Computed values

With r²SCAN, we obtain for Ni2 Ru1 Si4 [R-3m, #166] an elastic constant C33 of 357.6 GPa, an elastic constant C44 of 119.3 GPa and a Poisson's ratio from the Hill-averaged bulk and shear moduli of 0.360.
With optB86b-vdW, we obtain for fluorite-type AuIn2 an elastic constant C33 of 83.6 GPa, an elastic constant C44 of 19.3 GPa and an elastic constant C66 of 19.3 GPa.
Calculations on La6 O6 S2 Se1 [P-31m, #162] (on the lattice of Yb6O6SeS2) with r²SCAN yield an elastic constant C33 of 347.8 GPa, an elastic constant C44 of 114.4 GPa, a Poisson's ratio from the Hill-averaged bulk and shear moduli of 0.406, a polycrystalline P-wave velocity of 6.769 km/s, a transverse acoustic velocity vT in polycrystalline form of 2.688 km/s and a Debye temperature from elastic constants of 362.8 K.
Calculations on γ-tin nitride with vdW-DF-cx yield an elastic constant C33 of 258 GPa, an elastic constant C44 of 128 GPa and an elastic constant C66 of 128 GPa.